Simulation summary

scandium gallium oxide ScGaO3 (R-3)
functional: evGW0@PBEsol
calculated bandgap energy: 6.71 eV

sodium strontium niobium oxide NaSr2Nb3O10 (P4/mmm)
functional: SevenNet-l3i5 (machine-learned potential)
lowest ω_opt(Γ) (< 0 if imaginary): -110.2 cm⁻¹

C6H17NO2P2 (P-1)
functional: r²SCAN+rVV10
volume: 8.3 A^3/atom

NaCl·2H2O (P21/c)
functional: r²SCAN+rVV10
C46: -1.2 GPa

W5Si3 (I4/mcm), (101) surface, ending in W over Si
functional: r2SCAN meta-GGA
direction-averaged surface stress (tensile positive): 3.1 N/m

Fe2Pd8Te (C2/m)
functional: r2SCAN meta-GGA
electric field gradient Vzz at Fe: -1.60 ×10²¹ V/m²
electric field gradient asymmetry η at the iron nucleus: 0.32
electric field gradient Vzz at Te: 7.18 ×10²¹ V/m²
electric field gradient asymmetry η at the tellurium nucleus: 0.42

CsGeB3O7 (Pna2_1)
functional: r2SCAN meta-GGA
powder d_eff: 0.69 pm/V
maximum SHG coefficient d for parallel pump and harmonic polarizations: 1.28 pm/V
Miller's ratio: 0.198 pm/V

Rb2KTl3F6 (C2/m)
functional: r2SCAN meta-GGA
volume: 21.4 A^3/atom

cesium aluminum silicide Cs4Al4Si19 (R3c)
functional: LAK
calculated density: 3.19 g/cm³
energy relative to the most stable decomposition products: 4 meV/atom

Mg3CoAl3Si2 (P-62m)
functional: r2SCAN meta-GGA
R at λ = 450 nm: 63 %
R at λ = 550 nm: 62 %
R at λ = 633 nm: 60 %
R at λ = 650 nm: 60 %

intermetallic Mg4Cu2In5 (P2/m)
functional: r2SCAN meta-GGA
number of electrons in occupied 3d states per Cu atom: 9.8
Cu 3d-band center vs. EF (occupied states): -3.38 eV
number of electrons in occupied 5s states per In atom: 1.4
In 5s-band center vs. EF (occupied states): -5.40 eV
number of electrons in occupied 5p states per In atom: 2.5
In 5p-band center vs. EF (occupied states): -3.13 eV

silver zirconium fluoride Ag3Zr2F14 (P-1)
functional: r2SCAN meta-GGA
C24: -5.8 GPa
C25: -2.3 GPa
C26: -19.3 GPa
C34: -13.3 GPa
C35: -15.7 GPa
C36: -1.5 GPa

Y8Sb3Te4S (R-3m)
functional: r²SCAN+rVV10
minimum yttrium–sulfur bond distance d_min: 2.83 angstrom
minimum yttrium–antimony bond distance d_min: 3.00 angstrom
minimum yttrium–tellurium bond distance d_min: 3.09 angstrom

FeB-type YNi (Pnma)
functional: r2SCAN meta-GGA
real part of the dielectric constant at a wavelength of 633 nm: -4.2
Im(ε) at 633 nm: 22

gold germanide Au2Ge3 (P6_3/mmc)
functional: r2SCAN meta-GGA
N(E) within ~0.2 eV of EF: 0.406 states/eV per atom

CsNaZrSe3 (Cmcm)
functional: r²SCAN+rVV10
convex hull distance ΔE_hull: 40 meV/atom
cohesive energy Ec: 4.22 eV atom⁻¹
calculated density: 4.17 g/cm³

thallium aluminum vanadium fluoride TlAlVF6 (Imma)
functional: HSE06 hybrid DFT
calculated minimum vertical gap between the valence and conduction bands: 2.65 eV
calculated band gap including spin-orbit coupling: 2.29 eV

Zr4SeS3 (I4mm)
functional: PET-OMAD-S (machine-learned potential)
volume: 17.9 A^3/atom

actinium zinc cobalt oxide Ac2ZnCoO6 (Fm-3m)
functional: r²SCAN with spin–orbit coupling
Co orbital moment for magnetization along the c axis: -0.003 μ_B
Co orbital magnetic moment (spin quantization axis along [1 −1 0]): 0.028 μ_B

intermetallic LaPdAl5 (P4/mmm)
functional: r2SCAN meta-GGA
unscreened intraband plasma energy: 5.05 eV
lowest principal unscreened plasma frequency: 3.55 eV
lowest plasmon energy: 14.69 eV
solar absorptance of an opaque sample: 40 %
VLT (10 nm film): 18 %
spectral width of the indefinite-permittivity range: 0.00 eV

barium gallium aluminum telluride BaGaAlTe4 (P4/nbm), substitutional La impurity at the Ba site (La(Ba))
functional: HSE06 hybrid DFT
(+1/0) CTL above the VBM: 1.63 eV
(+1/0) CTL below the CBM: 0.04 eV

intermetallic ZrPd9In2 (P4/mmm)
functional: r2SCAN meta-GGA
plasma energy ħω_p: 3.61 eV
root-mean-square Fermi velocity: 4.15 ×10⁵ m/s
electrical resistivity times electron MFP: 18.7 ×10⁻¹⁶ Ω m²
lowest free-carrier plasma energy: 2.41 eV
plasma frequency along the direction where it is highest: 4.07 eV
ρλ along the most favorable axis: 15.7 ×10⁻¹⁶ Ω m²

TiGe3C4 (P3m1)
functional: RPA@r²SCAN
formation enthalpy: 0.22 eV atom⁻¹

sodium erbium oxide NaErO2 (C2/c), substitutional N impurity at the O site (N(O)), 8f site, fractional coordinates 0.23, 0.31, 0.71
functional: r²SCAN with HSE06 band edges
remark: 4f levels left out
(+1/0) CTL above the VBM: 1.30 eV
(+1/0) CTL below the CBM: 4.57 eV